C12H16AgBF4N4O2 [P-4] by r2SCAN (remark: signs depend on the cell's orientation) → SHG coefficient d14 0.60 pm/V, SHG coefficient d31 -0.38 pm/V
LaP2 [Cc] by r2SCAN → Bader partial charge averaged over La sites 1.70 e, Bader partial charge averaged over P sites -0.85 e
MgZnGe [P4/nmm] by r²SCAN+rVV10 → volume per atom 17.8 Å³ per atom
CaPtIn [Pnma] by r2SCAN → bulk modulus B0 82 GPa
Sn4SSe3 [R-3m], ε_[1-100] = -1.2%, uniaxial by PET-OMAD-S (machine-learned potential) → softest optical mode frequency at q = 0 (negative if unstable) 26.17 cm-1
BaZn(BO3)F [P-6], self-localized hole by r2SCAN → self-trapping energy EST 0.73 eV, Et − Ev 1.69 eV, structural distortion energy ΔE_dist 0.96 eV, hopping barrier 0.29 eV
Sc6As2Te3S [C2/m] by r2SCAN → C11 173 GPa, C12 29.8 GPa, C13 37.7 GPa, C22 146 GPa, C23 62.9 GPa, C33 139 GPa
Ti4GeSi [P4/mcc] by r2SCAN → reflectance (λ = 450 nm) 51 %, reflectance (λ = 550 nm) 52 %, reflectance (λ = 633 nm) 54 %, reflectance (λ = 650 nm) 54 %
PTeCl9 [Ima2] by r²SCAN+rVV10 → VB1–VB2 splitting 0.20 eV
wolframite-type scandium orthotantalate, magnesium substituting for scandium by r²SCAN with HSE06 band edges (remark: further charges may be stable) → unpaired-spin count for q = +3 0.00, unpaired-spin count for q = 0 1, unpaired-spin count for q = -1 0.00
TlSbO2 [C2/c] by HSE06 → theoretical band gap Eg 1.78 eV
Cs2LiPuCl6 [Fm-3m] by r²SCAN+rVV10 → conduction-band density-of-states effective mass 10 m0, effective density of states at the conduction band edge at 300 K 8.1e+20 cm^-3, separation between the lowest conduction band and the next one of the same spin 0.00 eV, energy separation to the opposite-spin conduction band minimum 1.65 eV, hole DOS effective mass 25 m0, effective valence band density of states (300 K) 3.2e+21 cm^-3
Sr2BrCl3 [P-4m2] by PET-OMAD-S (machine-learned potential) → G_VRH 12.20 GPa, VRH Young's modulus 32.84 GPa, ω_max(Γ) of the simulation cell 183.7 cm-1, alloy formation enthalpy from the Fm-3m parent compounds SrCl2 and SrBr2 10.88 meV per atom, isotropic Poisson ratio (VRH) 0.345, longitudinal wave velocity of the polycrystalline aggregate 3.852 km/s
SrGe2S5 [Fd-3m] by r²SCAN+rVV10 → formation energy relative to the convex hull 3 meV per atom, cohesive energy 4.13 eV/atom, ρ_calc 3.31 g cm⁻³
Fe2GeO5 [P-1] by HSE06 → theoretical band gap Eg 2.96 eV
spinel ZnSc2S4, self-trapped electron polaron by r2SCAN (remark: no self-trapped carrier was found) → self-trapping energy EST 0.00 eV
La4FeSb2S10 [Pbcm] by r2SCAN → effective mass of electrons 2.80 m0
YB [R-3m] by r²SCAN+rVV10 → first-neighbor distance r(B–B) 1.93 Å, distance between the nearest yttrium and boron atoms 2.68 Å
CePd3In2 [Pnma] by r2SCAN → L* value 75, a* 3, colour coordinate b* 1, chroma in the CIE L*a*b* colour space 3
Ca2Pt3O8 [C2/m], at 300 K by r2SCAN → 100 × F_cubic/F_harmonic at classical thermal displacements 14, 100 × τ_4ph⁻¹/τ_total⁻¹ for heat-carrying modes 4, Wigner coherence term as a percentage of total κL 1
Sr3Fe3NbSi2O14 [P321] by r²SCAN+U → magnetization M 0.22 μB per atom
Y4Mg3Fe [P4/mmm] by r2SCAN → σ_abs/V for a small spherical nanoparticle in water at λ = 400–700 nm 20 μm²/μm³, σ_abs/V for a small spherical nanoparticle in water at λ = 700–1350 nm 7.5 μm²/μm³
TaCoP2 [Pnma] by r2SCAN → PDOS(EF) of tantalum 5d orbitals per eV per atom of Ta 0.49, PDOS(EF) of cobalt 3d orbitals per eV per atom of Co 0.80, PDOS(EF) of phosphorus 3p orbitals per eV per atom of P 0.16
RaHgO2 [R-3m] by r²SCAN+rVV10 shifted to the HSE06 gap → refractive index for 589 nm light polarised normal to the c axis 1.83, real part of the refractive index for E ∥ c at 589 nm 2.13
Tl2NbBr4Cl2 [C2/m] by HSE06 → largest absolute integrated magnetization in any Nb atomic sphere 0.61 μB
La3Ru2Ge3 [C2/m] by HSE06 → theoretical band gap Eg 0.00 eV
AuInSn [R-3m] by r2SCAN → softest optical mode frequency at q = 0 (negative if unstable) 33.10 cm-1
3R graphite (carbon), +3.38% [1-100]/[11-20] shear strain by rVV10 → softest optical mode frequency at q = 0 (negative if unstable) 859.2 cm-1
BaCuCoF6 [C2] by r²SCAN+U → bulk modulus B0 62 GPa
Na2Se3 [Pnma], As on Se's site, site 4c at 0.38 0.25 0.2 by DD-RSH-CAM → (0/+) donor level above the valence band 0.33 eV, (0/+) donor level below the conduction band 1.46 eV, (-/0) acceptor level above the valence band 1.50 eV, (-/0) acceptor level below the conduction band 0.30 eV
MnCoNiIn [F-43m] by r2SCAN → wavelength of the reflectance dip 500 nm, reflectance at the dip 38 %
rock salt strontium monosulfide [Fm-3m], strontium monovacancy by HSE06 → (2-/2+) transition level above the valence band 0.84 eV, (2-/2+) transition level below the conduction band 2.60 eV